First-principles data

AuCu3-type Tl3Tm / r2SCAN / Raman scattering efficiency S of the strongest mode 0 ×10⁻⁹ per cm per sr / Raman scattering efficiency dS/dΩ summed over all modes 0 ×10⁻⁹ per cm per sr
L12 Zn3Nb / r2SCAN / Raman scattering efficiency S of the strongest mode 0 ×10⁻⁹ per cm per sr / Raman scattering efficiency dS/dΩ summed over all modes 0 ×10⁻⁹ per cm per sr